DFT results

| compound | space group | method | result |
|---|---|---|---|
| Zr6MoAu | I4/mmm | r2SCAN | unscreened Drude plasma energy 3.58 eV; lowest of the three principal unscreened plasma energies 3.14 eV; position of the lowest plasmon resonance 15.57 eV; −ε′/ε″ (633 nm) 0.15; solar-weighted absorptance of an optically thick sample 37 %; daylight transmittance of a 10 nm film 17 % |
| Rh₅CaSb₂ | Immm, orthorhombic | r2SCAN | unscreened Drude plasma energy 3.74 eV; lowest of the three principal unscreened plasma energies 3.24 eV; position of the lowest plasmon resonance 14.20 eV; −ε′/ε″ (633 nm) 0.28; solar-weighted absorptance of an optically thick sample 38 %; daylight transmittance of a 10 nm film 23 % |
| CsCl-type CdSm | - | r2SCAN | unscreened Drude plasma energy 3.91 eV; position of the lowest plasmon resonance 8.84 eV; −ε′/ε″ (633 nm) 0.05; solar-weighted absorptance of an optically thick sample 46 %; daylight transmittance of a 10 nm film 29 %; average imaginary part of the interband relative permittivity (800–2500 nm) 24 |
| Ga₄Pt₃TiLa₂ | P4̄m2, tetragonal | r2SCAN | unscreened Drude plasma energy 3.90 eV; lowest of the three principal unscreened plasma energies 2.94 eV; position of the lowest plasmon resonance 13.82 eV; −ε′/ε″ (633 nm) 0.45; solar-weighted absorptance of an optically thick sample 40 %; daylight transmittance of a 10 nm film 31 % |
| Ti3Ni2Cu3 | P-62m | r2SCAN | unscreened Drude plasma energy 3.00 eV; lowest of the three principal unscreened plasma energies 1.84 eV; position of the lowest plasmon resonance 14.30 eV; solar-weighted absorptance of an optically thick sample 41 %; daylight transmittance of a 10 nm film 22 %; width of the hyperbolic region 0.00 eV |
| NiCu5Al2 | Pbam | r2SCAN | unscreened Drude plasma energy 6.74 eV; lowest of the three principal unscreened plasma energies 6.39 eV; position of the lowest plasmon resonance 17.90 eV; −ε′/ε″ (633 nm) 0.94; solar-weighted absorptance of an optically thick sample 28 %; daylight transmittance of a 10 nm film 39 % |
| Pd₂IrMg₄ | R3̄m, rhombohedral | r2SCAN | unscreened Drude plasma energy 4.89 eV; lowest of the three principal unscreened plasma energies 4.73 eV; position of the lowest plasmon resonance 12.42 eV; −ε′/ε″ (633 nm) 0.64; solar-weighted absorptance of an optically thick sample 34 %; daylight transmittance of a 10 nm film 30 % |
| Sn₄PtRh | P4/mmm, tetragonal | r2SCAN | unscreened Drude plasma energy 5.55 eV; lowest of the three principal unscreened plasma energies 5.46 eV; position of the lowest plasmon resonance 15.75 eV; solar-weighted absorptance of an optically thick sample 41 %; daylight transmittance of a 10 nm film 20 %; width of the hyperbolic region 0.00 eV |
| Al₃Pd₄Ca₂ | Cmce, orthorhombic | r2SCAN | unscreened Drude plasma energy 3.78 eV; lowest of the three principal unscreened plasma energies 3.41 eV; position of the lowest plasmon resonance 12.70 eV; −ε′/ε″ (633 nm) 0.74; solar-weighted absorptance of an optically thick sample 33 %; daylight transmittance of a 10 nm film 37 % |
| YAgGa2 | Pnma | r2SCAN | unscreened Drude plasma energy 1.57 eV; lowest of the three principal unscreened plasma energies 1.02 eV; position of the lowest plasmon resonance 13.83 eV; solar-weighted absorptance of an optically thick sample 42 %; daylight transmittance of a 10 nm film 14 %; width of the hyperbolic region 0.00 eV |
| AlIrTa | I4mm, tetragonal | r2SCAN | unscreened Drude plasma energy 4.69 eV; lowest of the three principal unscreened plasma energies 4.27 eV; position of the lowest plasmon resonance 22.05 eV; solar-weighted absorptance of an optically thick sample 49 %; daylight transmittance of a 10 nm film 22 %; width of the hyperbolic region 0.05 eV |
| ScNbZn6 | P4/mmm | r2SCAN | unscreened Drude plasma energy 3.67 eV; lowest of the three principal unscreened plasma energies 2.34 eV; position of the lowest plasmon resonance 14.43 eV; −ε′/ε″ (633 nm) 0.42; solar-weighted absorptance of an optically thick sample 43 %; daylight transmittance of a 10 nm film 38 % |